Simulation summary

| formula | space group | functional | result |
|---|---|---|---|
| Pt2In3Ga | Pn-3m | PET-OMat-S (machine-learned potential) | volume of the conventional unit cell (12 atoms) 259.6 Å³ |
| tetragonal sodium bismuth sulfide (NaBiS2) | I4_1/amd | GGA-PBEsol | volume of the unit cell (16 atoms) 366.9 Å³ |